Computed values

| formula | space group | system | theory | remark | result |
|---|---|---|---|---|---|
| K2TeO3 | P-3 | O vacancy | DFT-HSE06 | - | transition level above valence band (+2/+1) 1.89 eV; transition level below conduction band (+2/+1) 2.87 eV; transition level above valence band (+1/0) 1.94 eV; transition level below conduction band (+1/0) 2.82 eV; transition level above valence band (0/-1) 4.60 eV; transition level below conduction band (0/-1) 0.15 eV |
| HgI2/GeI2 bilayer | - | - | r²SCAN+rVV10 with HSE06 band edges | this method failed a lab check: barrier for holes | hole barrier from the lower sheet into the upper 0.200 eV |